| Compound | Space group | Theory | BSE-calculated cross-section σ at the first peak of the nitrogen K-edge NEXAFS spectrum [Mb] |
|---|---|---|---|
| AlZnNOF₆ | #12 | the Bethe-Salpeter equation for an X-ray absorption spectrum (on r2SCAN's bands) | 10.76 |